First-principles data

crystal, symmetry, theory, result
Y2MgHfO6, R3, r2SCAN shifted to the HSE06 gap, photon energy hν at the 1 per micron onset of direct absorption 6.49 eV; calculated optical absorption onset relative to E_g 0.12 eV; photon energy hν at the 10 per micron onset of direct absorption 6.66 eV; direct optical absorption coefficient α at λ = 589 nm 0.00 per μm; ideal PCE at 0.5 μm absorber thickness (direct transitions only) 0.0 %
monoclinic AgCl6Cs3Rb2, C2/m, r2SCAN+rVV10 shifted to the HSE06 gap, photon energy hν at the 1 per micron onset of direct absorption 5.91 eV; calculated optical absorption onset relative to E_g 1.21 eV; photon energy hν at the 10 per micron onset of direct absorption 6.49 eV; direct optical absorption coefficient α at λ = 589 nm 0.00 per μm; ideal PCE at 0.5 μm absorber thickness (direct transitions only) 0.0 %
orthorhombic ClLuO3Se, Pnma, r2SCAN shifted to the HSE06 gap, photon energy hν at the 1 per micron onset of direct absorption 6.08 eV; calculated optical absorption onset relative to E_g 0.08 eV; photon energy hν at the 10 per micron onset of direct absorption 6.13 eV; direct optical absorption coefficient α at λ = 589 nm 0.00 per μm; ideal PCE at 0.5 μm absorber thickness (direct transitions only) 0.0 %
CsK2AuO2, Pnma, r2SCAN shifted to the HSE06 gap, photon energy hν at the 1 per micron onset of direct absorption 3.53 eV; calculated optical absorption onset relative to E_g 0.10 eV; photon energy hν at the 10 per micron onset of direct absorption 3.72 eV; direct optical absorption coefficient α at λ = 589 nm 0.00 per μm; ideal PCE at 0.5 μm absorber thickness (direct transitions only) 1.2 %
orthorhombic Ba2BiO5Rb, Immm, r2SCAN shifted to the HSE06 gap, photon energy hν at the 1 per micron onset of direct absorption 3.27 eV; calculated optical absorption onset relative to E_g 0.37 eV; photon energy hν at the 10 per micron onset of direct absorption 3.70 eV; direct optical absorption coefficient α at λ = 589 nm 0.00 per μm; ideal PCE at 0.5 μm absorber thickness (direct transitions only) 2.4 %
trigonal BaO8ThV2, P-3m1, r2SCAN shifted to the HSE06 gap, photon energy hν at the 1 per micron onset of direct absorption 5.22 eV; calculated optical absorption onset relative to E_g 0.06 eV; photon energy hν at the 10 per micron onset of direct absorption 5.33 eV; direct optical absorption coefficient α at λ = 589 nm 0.00 per μm; ideal PCE at 0.5 μm absorber thickness (direct transitions only) 0.0 %
trigonal AgAlCl6Mg, P-31c, r2SCAN shifted to the HSE06 gap, photon energy hν at the 1 per micron onset of direct absorption 5.31 eV; calculated optical absorption onset relative to E_g 0.65 eV; photon energy hν at the 10 per micron onset of direct absorption 5.96 eV; direct optical absorption coefficient α at λ = 589 nm 0.00 per μm; ideal PCE at 0.5 μm absorber thickness (direct transitions only) 0.0 %
tetragonal O2SrZn, I-42d, r2SCAN shifted to the HSE06 gap, photon energy hν at the 1 per micron onset of direct absorption 3.65 eV; calculated optical absorption onset relative to E_g 0.07 eV; photon energy hν at the 10 per micron onset of direct absorption 5.13 eV; direct optical absorption coefficient α at λ = 589 nm 0.00 per μm; ideal PCE at 0.5 μm absorber thickness (direct transitions only) 0.7 %
orthorhombic CrFeMg30O32, Pmmm, r2SCAN+U shifted to the HSE06 gap, photon energy hν at the 1 per micron onset of direct absorption 3.63 eV; calculated optical absorption onset relative to E_g 0.83 eV; photon energy hν at the 10 per micron onset of direct absorption 7.05 eV; direct optical absorption coefficient α at λ = 589 nm 0.00 per μm; ideal PCE at 0.5 μm absorber thickness (direct transitions only) 0.9 %
trigonal Cl6CsInNi, P312, r2SCAN+U+rVV10 shifted to the HSE06 gap, photon energy hν at the 1 per micron onset of direct absorption 5.00 eV; calculated optical absorption onset relative to E_g 0.35 eV; photon energy hν at the 10 per micron onset of direct absorption 5.07 eV; direct optical absorption coefficient α at λ = 589 nm 0.00 per μm; ideal PCE at 0.5 μm absorber thickness (direct transitions only) 0.0 %
rhombohedral Cl6HgTl2Zr, R3, r2SCAN+rVV10 shifted to the HSE06 gap, photon energy hν at the 1 per micron onset of direct absorption 3.75 eV; calculated optical absorption onset relative to E_g 0.02 eV; photon energy hν at the 10 per micron onset of direct absorption 3.83 eV; direct optical absorption coefficient α at λ = 589 nm 0.00 per μm; ideal PCE at 0.5 μm absorber thickness (direct transitions only) 0.4 %
KHgAlF6, P-31c, r2SCAN shifted to the HSE06 gap, photon energy hν at the 1 per micron onset of direct absorption 5.80 eV; calculated optical absorption onset relative to E_g 0.53 eV; photon energy hν at the 10 per micron onset of direct absorption 6.68 eV; direct optical absorption coefficient α at λ = 589 nm 0.00 per μm; ideal PCE at 0.5 μm absorber thickness (direct transitions only) 0.0 %
monoclinic BaO14P4V2, C2/c, r2SCAN+U shifted to the HSE06 gap, photon energy hν at the 1 per micron onset of direct absorption 3.48 eV; calculated optical absorption onset relative to E_g 0.28 eV; photon energy hν at the 10 per micron onset of direct absorption 5.56 eV; direct optical absorption coefficient α at λ = 589 nm 0.00 per μm; ideal PCE at 0.5 μm absorber thickness (direct transitions only) 1.1 %
CH8BeF4LiNO, P21/c, r2SCAN+rVV10 shifted to the HSE06 gap, photon energy hν at the 1 per micron onset of direct absorption 8.41 eV; calculated optical absorption onset relative to E_g 0.39 eV; photon energy hν at the 10 per micron onset of direct absorption 9.87 eV; direct optical absorption coefficient α at λ = 589 nm 0.00 per μm; ideal PCE at 0.5 μm absorber thickness (direct transitions only) 0.0 %
C21H28N2O6, P1, r2SCAN+rVV10 shifted to the HSE06 gap, photon energy hν at the 1 per micron onset of direct absorption 3.51 eV; calculated optical absorption onset relative to E_g 0.08 eV; photon energy hν at the 10 per micron onset of direct absorption 3.51 eV; direct optical absorption coefficient α at λ = 589 nm 0.00 per μm; ideal PCE at 0.5 μm absorber thickness (direct transitions only) 1.2 %
orthorhombic Ga6La4O15, Ima2, r2SCAN shifted to the HSE06 gap, photon energy hν at the 1 per micron onset of direct absorption 5.07 eV; calculated optical absorption onset relative to E_g 0.35 eV; photon energy hν at the 10 per micron onset of direct absorption 6.04 eV; direct optical absorption coefficient α at λ = 589 nm 0.00 per μm; ideal PCE at 0.5 μm absorber thickness (direct transitions only) 0.0 %
trigonal S, P3_121, r2SCAN+rVV10 shifted to the HSE06 gap, photon energy hν at the 1 per micron onset of direct absorption 3.28 eV; calculated optical absorption onset relative to E_g 0.34 eV; direct optical absorption coefficient α at λ = 589 nm 0.00 per μm; ideal PCE at 0.5 μm absorber thickness (direct transitions only) 2.1 %
tetragonal FKO5Pa2, P4/mmm, r2SCAN shifted to the HSE06 gap, photon energy hν at the 1 per micron onset of direct absorption 5.45 eV; calculated optical absorption onset relative to E_g 0.40 eV; photon energy hν at the 10 per micron onset of direct absorption 5.66 eV; direct optical absorption coefficient α at λ = 589 nm 0.00 per μm; ideal PCE at 0.5 μm absorber thickness (direct transitions only) 0.0 %
K2Np2O7, Imma, r2SCAN shifted to the HSE06 gap, photon energy hν at the 1 per micron onset of direct absorption 4.31 eV; calculated optical absorption onset relative to E_g 0.83 eV; photon energy hν at the 10 per micron onset of direct absorption 4.54 eV; direct optical absorption coefficient α at λ = 589 nm 0.00 per μm; ideal PCE at 0.5 μm absorber thickness (direct transitions only) 0.2 %
hexagonal Br3KV, P6_3/mmc, r2SCAN+U+rVV10 shifted to the HSE06 gap, photon energy hν at the 1 per micron onset of direct absorption 4.17 eV; calculated optical absorption onset relative to E_g 0.11 eV; photon energy hν at the 10 per micron onset of direct absorption 5.06 eV; direct optical absorption coefficient α at λ = 589 nm 0.00 per μm; ideal PCE at 0.5 μm absorber thickness (direct transitions only) 0.0 %
LiGaH3, P21/c, r2SCAN shifted to the HSE06 gap, photon energy hν at the 1 per micron onset of direct absorption 4.69 eV; calculated optical absorption onset relative to E_g 0.73 eV; photon energy hν at the 10 per micron onset of direct absorption 4.92 eV; direct optical absorption coefficient α at λ = 589 nm 0.00 per μm; ideal PCE at 0.5 μm absorber thickness (direct transitions only) 0.0 %
melilite-type O7Pb2Si2Zn, -, r2SCAN shifted to the HSE06 gap, photon energy hν at the 1 per micron onset of direct absorption 4.73 eV; calculated optical absorption onset relative to E_g 0.56 eV; photon energy hν at the 10 per micron onset of direct absorption 5.46 eV; direct optical absorption coefficient α at λ = 589 nm 0.00 per μm; ideal PCE at 0.5 μm absorber thickness (direct transitions only) 0.0 %
rhombohedral CdCl6Pa, R-3, r2SCAN+rVV10 shifted to the HSE06 gap, photon energy hν at the 1 per micron onset of direct absorption 4.67 eV; calculated optical absorption onset relative to E_g 1.67 eV; photon energy hν at the 10 per micron onset of direct absorption 6.23 eV; direct optical absorption coefficient α at λ = 589 nm 0.00 per μm; ideal PCE at 0.5 μm absorber thickness (direct transitions only) 0.6 %